Calculated properties

formula; symmetry; case; method; remark; result
ordered HgTe0.25Se0.75; #31; -; r2SCAN+rVV10; has imaginary modes; lowest phonon frequency ω_min (imaginary shown as negative) -6 cm-1
ordered Cd0.25Zn0.75S0.625Se0.375; #156; Vac(S) (q = 0) (site 3 of 5), 48 atoms/cell; HSE06; -; "theoretical widest gap in the density of states around E_F 1.793 eV; theoretical HOMO-LUMO gap 1.793 eV"
HfZrO4; Pc; vacancy of Zr next to interstitial H, an ordered alloy; HSE06; "the host may rearrange around v_Zr–H_i(+1); the host may rearrange around v_Zr–H_i(0)"; "trap level E_t − E_v (1+/0) 1.31 eV; trap depth E_c − E_t (1+/0) 4.28 eV"
TlMn2Cl6; P-31m; -; r2SCAN+U+rVV10; -; "modulus of rigidity 13 GPa; Young's modulus E 35 GPa"
LaHf2Ir2; #139; -; PBEsol+SOC; -; "superconducting gap Δ 0.11 meV; London length λ_L 70 nm; coherence length ξ 430 nm; phonon-enhanced Sommerfeld coefficient 16 mJ/(K² mol of formula units); Fermi-level density of states g(E_F) summed over spin 0.91 per eV per atom; ħω_p 3.4 eV"
LaSbO; #12; -; r2SCAN; -; "CIELAB lightness L* 66; color coordinate a* -7; b* -10; C* 12"
X2-Lu2SiO5; -; -; r2SCAN; -; "rms displacement u_rms of O along [100] at T = 298 K 0.087 Å; b-axis RMS displacement of O at 298 K 0.085 Å; 298 K rms displacement ⟨u_c²⟩^(1/2) of oxygen atoms 0.089 Å"
NbRu; #129; -; LDA; doubtful: it includes the strain energy of another functional's geometry; E_f -0.03 eV/atom